DFT results

Calculations on AuBS$_{2}$ in P2$_{1}$, #4 with PET-OMat-S (machine-learned potential) yield a cell volume V (Z = 2) of 147.2 Å³.

With r2SCAN, we obtain for Ga$_{2}$Rh$_{2}$Na$_{2}$B in I4/mmm, #139 a cell volume V of 253.7 Å³, a number of atoms in the cell of 14 and a volume per atom of 18.12 Å³.

Calculations on CoCrAs in P-62m, #189 with SevenNet-0 (machine-learned potential) (remark: not the ground state) yield a cell volume V of 117.4 Å³ and a number of atoms in the cell of 9.

Calculations on AuMg in P4/nmm, #129 with MACE-MPA-0 (machine-learned potential) yield a cell volume V (Z = 2) of 76.11 Å³.

Calculations on SnSi3 in Fmm2 with r2SCAN yield a cell volume V of 395.6 Å³, a number of formula units Z of 4 and a volume per atom of 24.72 Å³.

With r2SCAN, we obtain for BeAu$_{2}$ in I4/mmm, #139 a cell volume V of 86.04 Å³ and a number of formula units Z of 2.

With r2SCAN, we obtain for GaSc$_{2}$N$_{3}$ in Imm2, #44 a cell volume V of 427.0 Å³ and a number of formula units Z of 6.

Calculations on palmierite-type strontium orthophosphate with revPBE+D3 yield a cell volume V (hexagonal axes) of 503.5 Å³, a number of formula units Z of 3 and a volume per atom of 12.91 Å³.

With r2SCAN-L, we obtain for InAgGeSe$_{4}$ in I-4, #82 a cell volume V of 376.7 Å³ and a number of atoms in the cell of 14.

With r2SCAN, we obtain for Ga$_{3}$Mn in Fmmm, #69 a cell volume V of 246.7 Å³ and a number of atoms in the cell of 16.

Calculations on SnGe$_{4}$Te$_{5}$ in Cm, #8 with CHGNet 0.3.0 (machine-learned potential) (remark: doubtful) yield a cell volume V (20 atoms) of 564.7 Å³ and a volume per atom of 28.23 Å³.

Calculations on RbXeBr3 in P213 with r2SCAN+rVV10 yield a cell volume V (Z = 4) of 839.4 Å³ and a volume per atom of 41.97 Å³.

With PBEsol, we obtain for ZrHfSn$_{2}$O$_{6}$ in Fm-3m, #225 a cell volume V of 556.4 Å³, a number of atoms in the cell of 40 and a volume per atom of 13.91 Å³.

With PBEsol, we obtain for BePbSiO$_{4}$ in Cc, #9 a cell volume V of 343.3 Å³, a number of atoms in the cell of 28 and a volume per atom of 12.26 Å³.

With r2SCAN, we obtain for AlZnON in Pmn2$_{1}$, #31 a cell volume V of 87.92 Å³ and a number of atoms in the cell of 8.

Calculations on Cu$_{3}$AsSeS$_{3}$ in Cm, #8 with r2SCAN yield a cell volume V of 302.4 Å³, a number of atoms in the cell of 16 and a volume per atom of 18.90 Å³.

With HISS, we obtain for Sr3SSe2 in Immm a cell volume V (Z = 2) of 354.3 Å³.

With CHGNet 0.3.0 (machine-learned potential), we obtain for AuCu3-type In$_{3}$Y in Pm-3m, #221 a cell volume V of 100.6 Å³, a number of atoms in the cell of 4 and a volume per atom of 25.16 Å³.

Calculations on AlSnY$_{2}$C in P4/mmm, #123 with PET-OMat-S (machine-learned potential) yield a cell volume V (5 atoms) of 101.8 Å³ and a volume per atom of 20.37 Å³.

Calculations on Zn$_{2}$NBr in I-42d, #122 with r2SCAN yield a cell volume V (Z = 4) of 282.4 Å³.

Calculations on Sc$_{2}$BiTiO$_{6}$ in R3, #146 with PBEsol yield a cell volume V (hexagonal axes, 30 atoms) of 369.2 Å³.

Calculations on NaMo6Br13 in P-1 with r2SCAN+U+rVV10 yield a cell volume V of 1104 Å³, a number of formula units Z of 2 and a volume per atom of 27.61 Å³.

Calculations on Fe5Zn in Cmmm with PBEsol yield a cell volume V (12 atoms) of 135.2 Å³.

Calculations on orthorhombic calcium titanium oxide in Pnma, #62 with r2SCANh yield a cell volume V (Z = 4) of 221.2 Å³.